Calculations on monoclinic La2PdS3 (No. 15) with HSE06 + spin-orbit coupling yield a σ/τ (undoped, best-conducting axis, 900 K) of 0.00045 ×10¹⁸ per Ω m s, an intrinsic conductivity per relaxation time σ/τ at 900 K along the second most conductive axis of 0.00015 ×10¹⁸ per Ω m s and a smallest eigenvalue of the σ/τ tensor at zero doping and 900 K of 9.8e-05 ×10¹⁸ per Ω m s.